Calculated properties

Formula & Symmetry & Method & Magnetic moment [μB per formula unit] \\
\hline
GaZrO4 & P1 & DFT (r2SCAN) & 0.17 \\
Fe$_7$Ni$_5$ & P4/mmm, No. 123 & DFT (r2SCAN) & 23.2 \\